According to r²SCAN, Rb4Au3Cd (space group Pmm2) has a ρλ along the worst axis of 209 ×10⁻¹⁶ Ω m².
According to r²SCAN, MnNi₅Ge (space group No. 123) has a ρλ along the worst axis of 11.1 ×10⁻¹⁶ Ω m² and a transport spin polarization of 47 %.
According to r²SCAN, MoFeNi (space group No. 12) has a ρλ along the worst axis of 12.8 ×10⁻¹⁶ Ω m² and a transport spin polarization of 33 %.
According to r²SCAN, SrZn₂Al (space group No. 63) has a ρλ along the worst axis of 22.9 ×10⁻¹⁶ Ω m².